r²SCAN+rVV10 and r²SCAN run on SnIn2Se5 [No. 1] (remark: signs depend on the cell's orientation) finished: e11 = -0.06 C/m2, e12 = 0.03 C/m2, e13 = 0.28 C/m2, e14 = -0.17 C/m2, e15 = 0.08 C/m2, e16 = -0.12 C/m2
r2SCAN run on Fe6La2SrSi6 [No. 139] finished: abs(C_Q) for La = 33.9 MHz, highest pure quadrupole resonance frequency of lanthanum = 7.27 MHz
r2SCAN run on SnSi2As4 [No. 111] finished: energy above the convex hull = 69 meV/atom, cohesive energy = 3.48 eV atom⁻¹, crystallographic density D_x = 4.72 g/cm³, ΔH_f (incl. SOC) = -0.036 eV atom⁻¹
r2SCAN run on Pd4Mg3Y2 [No. 164] finished: optical reflectivity R at 450 nm = 37 %, optical reflectivity R at 550 nm = 52 %, optical reflectivity R at 633 nm = 58 %, optical reflectivity R at 650 nm = 61 %
DD-RSH-CAM with spin-orbit coupling run on AuFr [No. 225] finished: calculated band gap = 2.54 eV
r²SCAN+rVV10 run on SrLiK2Br5 [No. 36] finished: effective mass of electrons = 0.40 mₑ
r²SCAN+rVV10 run on CuBiSrSe3 [No. 11], at 300 K finished: lattice thermal conductivity κ_L of an individual 100 nm crystallite along the a axis = 0.71 W/(m K), lattice thermal conductivity along the b axis within a single 100 nm grain = 1.2 W/(m K), grain-interior phonon thermal conductivity parallel to c at 100 nm grain size = 0.58 W/(m K)
r2SCAN run on SnPd8As2 [No. 2] finished: ρλ along the worst axis = 25.0 ×10⁻¹⁶ Ω m²
r2SCAN run on Chevrel-phase Mo3S4 finished: modulus of rigidity (G) = 28 GPa, Young's modulus E = 75 GPa
r2SCAN run on SnPt3Sr2Ge4 [No. 115] finished: interband contribution to ε_2 at 0.5 eV = 78, interband contribution to ε_2 at 0.75 eV = 45, interband contribution to ε_2 at 1 eV = 28, interband contribution to ε_2 at 1.25 eV = 17, interband contribution to ε_2 at 1.5 eV = 19, interband contribution to ε_2 at 2 eV = 16
r2SCAN run on AlPd4Ac [No. 65] finished: DOS at E_F = 0.25 per eV per atom
r2SCAN run on MnFe4 [Fmmm], (102) surface finished: surface energy = 2.24 J m-2
r2SCAN run on ZnAu2Ti [No. 123] finished: μ_Ti = 0.83 μB
r2SCAN run on Rh5ZrSc2Si2 [No. 127] finished: DOS at E_F = 0.33 per eV per atom
r2SCAN run on Ti2PdZn3 [Fmmm] finished: principal EFG component V_zz at the Pd site = 8.23 ×10²¹ V/m², asymmetry parameter of the electric field gradient at Pd = 0.06, abs(C_Q) for Pd = 131 MHz, highest pure quadrupole resonance frequency of palladium = 39.4 MHz
r²SCAN+rVV10 run on Cs5Sb2Br2 [No. 64] finished: principal EFG component V_zz at the Sb site = -36.6 ×10²¹ V/m², asymmetry parameter of the electric field gradient at Sb = 0.49, abs(C_Q) for Sb = 480 MHz, highest pure quadrupole resonance frequency of antimony = 138 MHz, principal EFG component V_zz at the Br site = 0.51 ×10²¹ V/m², asymmetry parameter of the electric field gradient at Br = 0.45
r2SCAN run on Cs2CdSnF6 [P4/mmm] finished: energy above the convex hull = 75 meV/atom, cohesive energy = 3.74 eV atom⁻¹, crystallographic density D_x = 5.17 g/cm³, ΔH_f (incl. SOC) = -2.642 eV atom⁻¹
r²SCAN+rVV10 with HSE06 band edges run on C5H5AgClN3O3 [No. 18], vacancy on the N sublattice, site 4c at 0.07 0.65 0.17 finished: E(+/0) - E_VBM = 0.82 eV, E_CBM - E(+/0) = 2.90 eV, E(0/-) - E_VBM = 2.61 eV, E_CBM - E(0/-) = 1.11 eV
r2SCAN run on Sr3CaIr2O9 [P21/c], at 600 K finished: lattice thermal conductivity κ_L of an individual 100 nm crystallite along the a axis = 1.3 W/(m K), lattice thermal conductivity along the b axis within a single 100 nm grain = 1.4 W/(m K), grain-interior phonon thermal conductivity parallel to c at 100 nm grain size = 1.5 W/(m K)
r2SCAN run on RhSnAs [P21/c] finished: real part ε_1 of the complex permittivity for 633 nm light = 7.3, optical dielectric constant (imaginary part, 633 nm) = 16
MACE-MPA-0 (machine-learned potential) run on CaBaLi2As2 [No. 164], on the lattice of Li2BaCaP2 finished: lowest q = 0 optical phonon frequency ν_opt (minus sign if imaginary) = 84.86 1/cm
r2SCAN run on RhMgGe2 [No. 63] (remark: the crystal is unstable) finished: energy of decomposition with loss of solid magnesium = 0.53 eV per Mg atom
r²SCAN+rVV10 run on In5AuSe8 [No. 111] finished: average net Bader charge per Au atom = -0.02 e, average net Bader charge per In atom = 1.11 e, average net Bader charge per Se atom = -0.69 e
r²SCAN+rVV10 with HSE06 band edges run on ζ-Fe2N-type W2C(101)/hexagonal SrCuAs(0001) interface (remark: this method failed a lab check: a barrier's change between two metals on one substrate) finished: Schottky barrier height for electrons = 0.573 eV, Schottky barrier height for holes = -0.0485 eV